First-principles data

## orthorhombic B4MoSc [Immm]
r²SCAN results
states at the Fermi level: 0.31 per eV per atom

## hexagonal CaNi6Si4 [P-6m2]
r²SCAN results
resistivity times mean free path along worst axis: 19.9 ×10⁻¹⁶ Ω m²

## Rh2MnIn [Fm-3m]
r²SCAN results
magnetic moment: 0.00 μB/atom

## VP3O9 [P212121]
r²SCAN+U results
other spins edge below the valence band top: 2.02 eV
other spins edge above the conduction band bottom: 1.28 eV

## tetragonal OSZr [P4/nmm], hole-type charge carriers
HSE06 + SOC results
highest power factor over relaxation time (with a coefficient of at least 100 microvolt per K, 300 K): 6.1 ×10¹⁰ W/(m K² s)

## Mn3AlO6 [C2/m]
HSE results
calculated gap of one spin: 2.79 eV

## orthorhombic ordered Cd0.5Zn0.5O [Pna21]
r²SCAN + SOC results
remark: The undoped crystal's own electrons and holes change the coefficient by 10 μV/K or more up to 10¹⁹ per cm³ at 600 K and up to 10²⁰ at 900 K, and the second set's often at heavier doping and lower temperature too. Those values, of which some even have their sign reversed, hang on the gap, and on giving electrons and holes the same relaxation time. r2SCAN usually makes a gap too narrow. HSE06 gives these bands a gap of 1.59 eV
undoped carriers of each sign (300 K): 1e+15 per cm³
undoped carriers of each sign (600 K): 3.3e+17 per cm³
undoped carriers of each sign (900 K): 3.1e+18 per cm³

## Ca2MgBiSb [Cmc21]
HSE06 + SOC results
undoped conductivity over relaxation time (c, 300 K): 0.0014 ×10¹⁸ per Ω m s
undoped conductivity over relaxation time (c, 600 K): 0.099 ×10¹⁸ per Ω m s
undoped conductivity over relaxation time (c, 900 K): 0.49 ×10¹⁸ per Ω m s